formula	space group	system	theory	result
Cr$_2$GaRbO$_8$	C2/m, #12	P substitutional on Cr ($\mathrm{P_{Cr}}$)	r2SCAN with HSE06 band edges	(-1/0) acceptor level above the valence band 1.55 eV; (-1/0) acceptor level below the conduction band 2.22 eV
MnSn$_2$Te$_4$	C2/m, #12	-	TM	magnetization M 0.53 Bohr magnetons per atom
PbCaSr$_2$Br$_8$	P2/m, #10	-	r2SCAN+rVV10	mean Sr Bader volume 19.6 Å3; mean Ca Bader volume 14.0 Å3; mean Pb Bader volume 25.6 Å3; mean Br Bader volume 42.7 Å3
Ba$_6$Rb$_2$Sb$_5$HO	I4/mcm, #140	-	r2SCAN+rVV10	bulk modulus K 28 GPa